Compound	Symmetry	Theory	Result
MnPt	P4/mmm	AM05	net magnetic moment μ 0.00 μB per atom
BaPb2Ta2O8	R3m	HSE	volumetric mass density 7.679 g/cm³; mean nearest-neighbour distance 1.971 angstrom; unit cell dimension a 6.079 angstrom; length of lattice vector c 21.11 angstrom; average distance from the Ta site to its 4 nearest neighbors 1.853 angstrom